When Li2SiO3 in Cmc2_1 is calculated with r2SCAN, the longest distance from O to its first shell of neighbours is 1.686 Å.